First-principles data

Compound  Space group  Theory  Remark  Result
Sn3TiTeSe7  Cm  HSE06+D3(BJ)  doubtful  calculated minimum direct band gap 0.323 eV
orthorhombic BaCaPt₂O₆  Amm2  DFT (LDA)  doubtful: it includes the strain energy of another functional's geometry  formation energy -1.9 eV per atom